Simulation summary

DFT-r2SCAN predicts that tetragonal Pd4La2Sb3As (P-4m2, tetragonal) has a mean Bader charge (La) of 1.62 e, a mean Bader charge (Pd) of -0.64 e, a mean Bader charge (Sb) of -0.10 e and a mean Bader charge (As) of -0.38 e.
r2SCAN+U predicts that ScCrTaO6 (P42nm) has a mean Bader charge (Sc) of 2.14 e, a mean Bader charge (Cr) of 2.13 e, a mean Bader charge (Ta) of 3.04 e and a mean Bader charge (O) of -1.22 e.
DFT-r2SCAN gives tetragonal PdHfAs2 (P4/nmm, tetragonal) a mean Bader charge (Hf) of 1.77 e, a mean Bader charge (Pd) of -0.31 e and a mean Bader charge (As) of -0.73 e.
r2SCAN+rVV10 gives SrEuAuSb (F-43m) a mean Bader charge (Sr) of 1.38 e, a mean Bader charge (Eu) of 1.31 e, a mean Bader charge (Au) of -1.14 e and a mean Bader charge (Sb) of -1.55 e.